Computed values

[DFT (PBEsol)] cubic cadmium sulfide in F-43m, no. 216: unit-cell volume (8 atoms) = 197.1 Å³
[DFT (r2SCAN)] Ga2TiO5 in Cmcm: unit-cell volume (32 atoms) = 354.9 Å³
[RPBE+D3] Bi2 S1 Se1 Te1 in Pm, no. 6: unit-cell volume = 305.0 Å³, number of formula units Z = 2
[DFT (PBEsol)] Ba1 In2 Pd1 in Cmcm, no. 63: unit-cell volume = 435.6 Å³, number of atoms in the cell = 16
[EAM (force field)] Al3 W1 in Pm-3m, no. 221: unit-cell volume (Z = 1) = 66.69 Å³
[r2SCAN+rVV10] Cl6 H1 I1 Tc1 in P1, no. 1: unit-cell volume = 248.5 Å³, number of atoms in the cell = 9
[PET-MAD-S 1.6 (machine-learned potential)] BeTe in F-43m: unit-cell volume = 181.2 Å³, number of formula units Z = 4, volume per atom = 22.65 Å³
[DFT (r2SCAN)] Ge1 Ir1 Ti1 in P-6m2, no. 187: unit-cell volume (Z = 1) = 44.90 Å³
[DFT (r2SCAN)] Re5BC2 in P3m1: unit-cell volume = 90.16 Å³, number of formula units Z = 1
[r2SCAN+rVV10] Ba6N3Br2Cl in P-3m1: unit-cell volume (12 atoms) = 339.2 Å³
[r2SCAN+D3] sillenite-type Bi₁₂GeO₂₀: unit-cell volume (66 atoms) = 1038 Å³
[DFT (r2SCAN)] Al1 Ge1 K1 in P4/nmm, no. 129: unit-cell volume (Z = 2) = 152.5 Å³, volume per atom = 25.41 Å³
[DFT-LDA] GaAlN2 in Pca21: unit-cell volume = 170.9 Å³, number of formula units Z = 4
[DFT (PBE)] ilmenite cadmium titanate in R-3, no. 148: unit-cell volume (hexagonal axes, 30 atoms) = 365.6 Å³
[hybrid DFT (HSE06)] HfZrIr2W2 in Imm2: unit-cell volume (12 atoms) = 208.1 Å³
[DFT (r2SCAN)] NaTcO4 in I-42m: unit-cell volume (12 atoms) = 178.0 Å³
[PBE+D3] Al1 In1 Sb2 in R3m, no. 160: unit-cell volume (hexagonal axes, 12 atoms) = 392.1 Å³
[DFT (r2SCAN)] Ga1 N6 Sc5 in Cm, no. 8: unit-cell volume = 334.2 Å³, number of atoms in the cell = 24
[MACE-MPA-0 (machine-learned potential)] eta-AuSn₄ in Ccce, no. 68: unit-cell volume (20 atoms) = 524.1 Å³, volume per atom = 26.20 Å³
[r2SCAN+rVV10] Li₂Si₂O₅·10H₂O in Cc, no. 9: unit-cell volume (Z = 4) = 1455 Å³
[DFT (PBEsol)] scandium antimonide (ScSb) in P4/mmm, no. 123: unit-cell volume = 44.99 Å³, number of atoms in the cell = 2, volume per atom = 22.49 Å³
[PET-OMat-S (machine-learned potential)] ditantalum silicide (Ta₂Si) in I4/mcm, no. 140: unit-cell volume (Z = 4) = 194.3 Å³
[DFT (PBEsol)] Cl1 H2 Lu1 O2 in P2₁/m, no. 11: unit-cell volume (12 atoms) = 133.9 Å³
[r2SCAN+U] As1 Cr1 Cu1 O6 in P4₂nm, no. 102: unit-cell volume = 168.7 Å³, number of formula units Z = 2
[DFT (r2SCAN)] Li2 Na2 S1 Se1 in P4mm, no. 99: unit-cell volume = 111.3 Å³, number of formula units Z = 1
[DFT (PBEsol)] Cu2 Pt1 Sc1 in P4/mmm, no. 123: unit-cell volume = 57.31 Å³, number of formula units Z = 1
[PET-OMAD-S (machine-learned potential)] Hf1 V3 in Cmmm, no. 65: unit-cell volume (Z = 2) = 119.4 Å³
[WC] Nb1 Ru6 Ti1 in P4/mmm, no. 123: unit-cell volume = 112.8 Å³, number of atoms in the cell = 8
[PET-MAD-S 1.6 (machine-learned potential)] CuGa3As2Se2 in P-4m2: unit-cell volume (Z = 1) = 179.1 Å³
[r2SCAN+rVV10] Al1 F6 Li1 Tl2 in Fm-3m, no. 225: unit-cell volume (Z = 4) = 527.2 Å³
[DFT (r2SCAN)] Li2CrUSe4 in P2/m: unit-cell volume (Z = 1) = 172.5 Å³
[DFT (r2SCAN)] Au1 Hf2 Pt2 in P4/mbm, no. 127: unit-cell volume (Z = 2) = 185.0 Å³, volume per atom = 18.50 Å³